Computed values

rhombohedral Ti-Nb-Ir-Al compound TiNb2Ir4Al (R-3m)
functional: DFT (r2SCAN)
volume of the unit cell (hexagonal axes, 24 atoms): 369.9 Å³

monoclinic LaSeO3F (P21/c)
functional: DFT (r2SCAN)
cell volume V (Z = 4): 369.6 Å³

hexagonal close-packed Zn
functional: PET-OMat-S (machine-learned potential)
cell volume V (2 atoms): 30.13 Å³

rhombohedral SnB2TiS6 (R-3)
functional: SevenNet-l3i5 (machine-learned potential)
volume of the conventional unit cell (hexagonal axes): 608.6 Å³
number of formula units Z: 3
volume per atom: 20.29 Å³

CsCl-type CoSi (Pm-3m)
functional: DFT (r2SCAN)
conventional cell volume: 21.10 Å³
number of formula units Z: 1
volume per atom: 10.55 Å³

orthorhombic GaAlIn2Sb3As (Amm2)
functional: DFT-PBEsol
volume of the conventional unit cell: 480.2 Å³
number of atoms in the cell: 16

monoclinic yttrium scandium aluminum nitride (Y2Sc3AlN6) (Cm)
functional: revTPSS
unit cell volume: 294.9 Å³
number of atoms in the cell: 24

realgar (As4S4) (P21/c)
functional: r2SCAN+rVV10
unit cell volume: 797.1 Å³
number of atoms in the cell: 32

MgCoGa5 (P4/mmm)
functional: DFT (r2SCAN)
unit cell volume (7 atoms): 111.6 Å³

rhombohedral La-Sc-Zr compound LaScZr (R3m)
functional: DFT (r2SCAN)
unit cell volume (hexagonal axes, Z = 3): 246.5 Å³

orthorhombic YP3O9 (C2221)
functional: DFT (r2SCAN)
unit cell volume (Z = 4): 658.3 Å³

tetragonal PbGeTi2O6 (P4/mmm)
functional: DFT-PBEsol
unit-cell volume (10 atoms): 116.7 Å³

tetragonal Ga2MgSiP4 (I-42m)
functional: hybrid DFT (HSE06)
unit cell volume (16 atoms): 330.1 Å³

CaY2Te4 (P2/m)
functional: r2SCAN+rVV10
cell volume: 239.3 Å³
number of atoms in the cell: 7
volume per atom: 34.18 Å³

L-SbOF (Pnma)
functional: rev-vdW-DF2
cell volume (12 atoms): 201.4 Å³

KLiMnS2 (I-4m2)
functional: PET-OMat-S (machine-learned potential)
remark: not the ground state
unit cell volume: 220.3 Å³
number of formula units Z: 2
volume per atom: 22.03 Å³